First-principles data

| Compound | Symmetry | Functional | Result |
|---|---|---|---|
| GeSc3Zn2 | P-3m1 | PET-MAD-S 1.6 (machine-learned potential) | volume of the unit cell (6 atoms) 111.1 Å³; volume per atom 18.52 Å³ |
| Al9NiRu2Ti4 | P4mm | r²SCAN | conventional cell volume (Z = 1) 235.9 Å³; volume per atom 14.75 Å³ |
| Ti2C (dititanium carbide) | P4_2/mnm | r²SCAN | conventional cell volume (6 atoms) 78.84 Å³ |
| TaZr5 | P-62m | HSE | unit cell volume (Z = 1) 134.9 Å³ |
| HMn6O12 | Cc | r²SCAN | cell volume (Z = 4) 710.6 Å³ |
| Cr5S8 | C2/m | r²SCAN | conventional cell volume (Z = 2) 451.4 Å³ |
| HfO2 (hafnium oxide) | I4/m | WC | volume of the unit cell (Z = 8) 334.4 Å³ |
| CaPt3Si | I4mm | r²SCAN | volume of the unit cell (10 atoms) 177.8 Å³; volume per atom 17.78 Å³ |
| As2GaLiMg | Fdd2 | r²SCAN+rVV10 | unit cell volume (40 atoms) 835.2 Å³; volume per atom 20.88 Å³ |
| CaCl6KMo | P-31c | r²SCAN+U+rVV10 | unit-cell volume 518.9 Å³; number of atoms in the cell 18; volume per atom 28.83 Å³ |
| F3K2 | Imma | r²SCAN | unit cell volume (20 atoms) 386.8 Å³ |
| InTe (indium monotelluride) | I4/mcm | r²SCAN | volume of the conventional unit cell 533.5 Å³; number of atoms in the cell 16; volume per atom 33.34 Å³ |
| PtSiTi | P6_3mc | optPBE-vdW | conventional cell volume 94.22 Å³; number of formula units Z 2 |
| S5Sc3Tl | P2_1/m | r²SCAN+rVV10 | unit cell volume 409.1 Å³; number of formula units Z 2 |
| As2FeLiO7 | C2 | r²SCAN+U | cell volume V 257.0 Å³; number of atoms in the cell 22 |
| layered hexagonal aluminum nitride | - | GGA-PBE | unit cell volume (4 atoms) 39.83 Å³ |